[MACE-MPA-0 (machine-learned potential)] Pd6Ag2B (space group #225): conventional cell volume = 545.9 Å³, number of formula units Z = 4
[MACE-MPA-0 (machine-learned potential)] B3InP4 (space group #115): unit cell volume = 115.1 Å³, number of atoms in the cell = 8, volume per atom = 14.39 Å³
[r2SCAN] Pd3Cu (space group #44): unit-cell volume (8 atoms) = 113.8 Å³
[GFN1-xTB (tight binding)] InAl4BP6 (space group Cm): cell volume = 496.3 Å³, number of atoms in the cell = 24
[HSE06] Mg2V3O8 (space group #12): conventional cell volume = 265.7 Å³, number of formula units Z = 2
[r2SCAN] Ti3MoN (space group #221): cell volume = 69.80 Å³, number of formula units Z = 1
[MACE-MPA-0 (machine-learned potential)] B3 BeS: unit cell volume = 114.8 Å³, number of formula units Z = 4
[HSE06] ScZr4 (space group #87): unit cell volume = 235.3 Å³, number of formula units Z = 2, volume per atom = 23.53 Å³
[r2SCAN] cubic perovskite NiAgF3 (remark: doubtful): unit cell volume = 59.41 Å³, number of formula units Z = 1
[PBE] Sn3GeO8 (space group #71): conventional cell volume = 285.6 Å³, number of formula units Z = 2, volume per atom = 11.90 Å³
[r2SCAN] HgGaAsS (space group #160): unit cell volume (hexagonal axes, 12 atoms) = 289.8 Å³
[r2SCAN] KSn2AsBr2 (space group P-6m2): unit cell volume (Z = 1) = 187.1 Å³
[r²SCAN+D3(BJ)] Ga4Al4Se7S (space group #156): conventional cell volume = 389.3 Å³, number of atoms in the cell = 16, volume per atom = 24.33 Å³
[vdW-DF2] Zn3GeO4 (space group #160): unit cell volume (hexagonal axes) = 326.3 Å³, number of atoms in the cell = 24, volume per atom = 13.60 Å³
[r2SCAN] NaDyCu2F8 (space group #97): volume of the conventional unit cell (24 atoms) = 293.0 Å³
[r2SCAN] geikielite (MgTiO3): unit cell volume (hexagonal axes) = 307.0 Å³, number of formula units Z = 6
[PET-OMAD-S (machine-learned potential)] Cd3HgSeTe3 (space group R3m): unit cell volume (hexagonal axes) = 786.6 Å³, number of formula units Z = 3
[PBEsol] Al3BN3P (space group P3m1): volume of the conventional unit cell = 87.55 Å³, number of atoms in the cell = 8
[HSE06] Mg3VO4 (space group #221): conventional cell volume (8 atoms) = 75.92 Å³
[PBE] AgAsS2 (space group #9): cell volume V (16 atoms) = 348.8 Å³, volume per atom = 21.80 Å³
[PET-OMat-S (machine-learned potential)] TaNi6Si (space group P4/mmm): volume of the conventional unit cell = 92.27 Å³, number of atoms in the cell = 8
[r²SCAN+D3(BJ)] cubic NaO3Cl: unit cell volume = 273.3 Å³, number of atoms in the cell = 20, volume per atom = 13.66 Å³
[r2SCAN] NbCoAs (space group #62): unit-cell volume (Z = 4) = 167.2 Å³, volume per atom = 13.93 Å³
[SevenNet-l3i5 (machine-learned potential)] γ-TiAl: volume of the conventional unit cell = 32.44 Å³, number of formula units Z = 1